DFT results

When ZnNaSeH in R-3m ((11-20) in-plane biaxial strain of -1.5%) is calculated with rev-vdW-DF2, the energy difference ΔE with respect to the unstrained lattice is 1.673 meV per atom and the mean in-plane stress (negative in compression) is -0.967 GPa. When a H interstitial defect (H(i)) in iron trigallide in P42/mnm (under the most favorable growth conditions for the defect) is calculated with r2SCAN with HSE06 band edges (remark: further charges may be stable), the formation energy for E_F in the middle of the band gap is 0.89 eV. When UYF6 in Fm-3m is calculated with r2SCAN+U, the saturation magnetisation μ_0M_s is 0.19 T. When chromium oxide trifluoride in P41 is calculated with r2SCAN+U, the effective density of states in the valence band at room temperature is 1.5e+21 cm^-3, the energy separation to the next valence band of the same spin is 0.00 eV and the ΔE to VB top of opposite spin is 1.31 eV.